Calculated properties

| Crystal | Symmetry | Method | Result |
|---|---|---|---|
| rhombohedral Ti₂AlC | R-3m | r²SCAN | ħω_p (intraband, unscreened) 3.72 eV; minimum Drude plasma frequency over polarization directions 1.98 eV; lowest plasmon energy 16.48 eV; α_s (opaque sample) 47 %; VLT (10 nm film) 22 %; hyperbolic bandwidth 0.00 eV |
| monoclinic LaCuAu₂ | C2/c | r²SCAN | ħω_p (intraband, unscreened) 3.57 eV; minimum Drude plasma frequency over polarization directions 3.06 eV; lowest plasmon energy 10.81 eV; plasmonic quality factor −ε_1/ε_2 at 633 nm 0.03; α_s (opaque sample) 45 %; VLT (10 nm film) 31 % |
| SrRhSn3 | I4mm | r²SCAN | ħω_p (intraband, unscreened) 3.90 eV; minimum Drude plasma frequency over polarization directions 3.61 eV; lowest plasmon energy 13.18 eV; plasmonic quality factor −ε_1/ε_2 at 633 nm 0.00; α_s (opaque sample) 39 %; VLT (10 nm film) 27 % |
| tetragonal Zr₂Ir₂Sn | P4/mbm | r²SCAN | ħω_p (intraband, unscreened) 3.12 eV; minimum Drude plasma frequency over polarization directions 2.83 eV; lowest plasmon energy 15.37 eV; α_s (opaque sample) 41 %; VLT (10 nm film) 21 %; hyperbolic bandwidth 0.00 eV |
| tetragonal Ti₂SiAs₃ | P-4m2 | r²SCAN | ħω_p (intraband, unscreened) 3.51 eV; minimum Drude plasma frequency over polarization directions 1.74 eV; lowest plasmon energy 19.61 eV; α_s (opaque sample) 47 %; VLT (10 nm film) 14 %; hyperbolic bandwidth 0.00 eV |
| rhombohedral YNiCu₂Ga₄ | R-3m | r²SCAN | ħω_p (intraband, unscreened) 5.57 eV; minimum Drude plasma frequency over polarization directions 4.00 eV; lowest plasmon energy 14.44 eV; α_s (opaque sample) 40 %; VLT (10 nm film) 23 %; hyperbolic bandwidth 0.00 eV |
| tetragonal LaPdCuGa₂ | P4/nmm | r²SCAN | ħω_p (intraband, unscreened) 4.85 eV; minimum Drude plasma frequency over polarization directions 3.58 eV; lowest plasmon energy 12.89 eV; plasmonic quality factor −ε_1/ε_2 at 633 nm 0.69; α_s (opaque sample) 35 %; VLT (10 nm film) 36 % |
| orthorhombic LuNiSn₄ | Cmmm | r²SCAN | ħω_p (intraband, unscreened) 4.35 eV; minimum Drude plasma frequency over polarization directions 2.53 eV; lowest plasmon energy 14.49 eV; plasmonic quality factor −ε_1/ε_2 at 633 nm 0.33; α_s (opaque sample) 34 %; VLT (10 nm film) 19 % |